Simulation summary

formula & symmetry & functional & mean Bader atomic volume of sodium [Å3] & mean Bader atomic volume of thallium [Å3] & mean Bader atomic volume of indium [Å3] & mean Bader atomic volume of bromine [Å3] \\
\hline
NaTl2InBr4 & P2/m & r²SCAN+rVV10 & 10.4 & 32.8 & 29.9 & 40.1 \\